Calculated properties

With r2SCAN+U+rVV10, we obtain for Tl2VBr4Cl2 (C2/m) a main component Vzz of the EFG tensor at Br of 21.6 ×10²¹ V/m², an EFG asymmetry (Br) of 0.08, a magnitude of e²qQ/h at the Br site of 161 MHz, a highest-frequency Br NQR line of 80.8 MHz, a main component Vzz of the EFG tensor at Cl of 8.38 ×10²¹ V/m² and an EFG asymmetry (Cl) of 0.17.
With PBEsol, we obtain for triclinic cadmium mercury indium fluoride CdHgIn2F10 (P-1, #2) a polycrystalline shear modulus in the Voigt-Reuss-Hill approximation of 13.85 GPa, a Hill Young's modulus EH of 36.03 GPa, a Poisson's ratio (Hill) of 0.301, a polycrystalline longitudinal elastic wave velocity vl of 2.991 km s⁻¹ and a polycrystalline transverse sound velocity of 1.596 km s⁻¹.